GaTa₂C MAX phase
functional: DFT (r2SCAN)
lowest Γ-point phonon frequency excluding acoustic modes (imaginary reported as negative): 63.78 cm-1

SnRaO₃ (Pm3̄m, #221)
functional: r2SCAN+D3(BJ)-ATM
static dielectric constant κ: 16.7

Sr2Ga3 (Immm)
functional: DFT (r2SCAN)
enthalpy of formation: -0.43 eV per atom

VKOBr₄ (C2, #5)
functional: r2SCAN+rVV10
energy above hull (E_hull): 15 meV atom⁻¹
crystal binding energy relative to isolated atoms: 3.59 eV per atom
D_calc: 3.91 g/cm³